Simulation summary

- vacancy-ordered double perovskite Cs₂TeCl₆ in Fm3̄m: PET-MAD-S 1.6+D3(BJ) (machine-learned potential) volume of the conventional unit cell (Z = 4) 1127 Å³, volume per atom 31.30 Å³